Simulation summary

formula; symmetry; functional; cell volume (Z = 1) [Å³]
Ti6IrPd; Pm-3, No. 200; SevenNet-l3i5 (machine-learned potential); 127.8